DFT results

crystal & space group & theory & result \\
\hline
Zr2TiGe6 & C222 & HSEsol & volume of the conventional unit cell (18 atoms) 302.3 Å³ \\
B4P3Sb & Amm2 & GFN1-xTB (tight binding) & volume of the conventional unit cell (Z = 2) 209.6 Å³; volume per atom 13.10 Å³ \\
Y₃CH₅ & P6̄2m & AM05 & volume of the conventional unit cell 111.5 Å³; number of atoms in the cell 9; volume per atom 12.39 Å³ \\
Co₃Rh₄O₁₂ & Im3̄ & r2SCAN+U & volume of the conventional unit cell 395.6 Å³; number of atoms in the cell 38 \\
TaNbIr₆ & Fm3̄m & r2SCAN meta-GGA & volume of the conventional unit cell 473.9 Å³; number of atoms in the cell 32 \\
TiTa₂Se₄ & C2/m & r2SCAN meta-GGA & volume of the conventional unit cell 279.3 Å³; number of formula units Z 2 \\
K₃Cu₃Th₂S₇ & Cmcm & r2SCAN-L & volume of the conventional unit cell 1412 Å³; number of atoms in the cell 60 \\
Lu₂PN₂ & I4/mmm & HSE06 hybrid DFT & volume of the conventional unit cell 157.7 Å³; number of formula units Z 2 \\